DFT results

Cl12 Cu5 Ir1 in C2/m by r2SCAN+U+rVV10 -> formation energy -0.72 eV/atom
Ga4 Ir1 Y1 in Pmma by r2SCAN -> states at Fermi level with spin-orbit coupling 0.28 per eV per atom
PdCoO2/ZnTe(001) by r2SCAN with HSE06 band edges (remark: this method failed a lab check: a barrier's change between two contacts on one III–V crystal; this method failed a lab check: a barrier's change between two nitrides or other such compounds on Si or Ge) -> electron barrier 1.73 eV, hole barrier 0.225 eV
Cd1 Fr1 Gd1 Se3 in Cmcm by r2SCAN+rVV10 shifted to the HSE06 gap -> refractive index at long wavelengths 2.33, electronic permittivity 5.45, refractive index at 589 nm 2.49, birefringence at long wavelengths 0.117, birefringence at 589 nm 0.155, Abbe number 11
Ge1 Pt1 S1 in Pca2_1 by r2SCAN -> electron mass (along c) 0.22 m_e, electron mass (along a) 0.26 m_e, electron mass (along b) 0.37 m_e
Cd3 Mg1 Se1 Te3 in P3m1, -3.6% (0001) biaxial strain, out-of-plane dimension fixed by HSE06 -> mean distance to the nearest neighbour 2.694 Å, shortest distance from Mg to its first shell of neighbours 2.712 Å, longest distance from Mg to its first shell of neighbours 2.736 Å
C1 Hg1 N2 in P2_1/c by r2SCAN+rVV10 -> nearest neighbours (C–N) 1.19 Å, nearest neighbours (Hg–N) 2.08 Å
Ba2 Ca3 Sr2 in P-1 by r2SCAN -> mean Bader basin volume (Ba) 50.4 Å³, mean Bader basin volume (Sr) 46.8 Å³, mean Bader basin volume (Ca) 57.8 Å³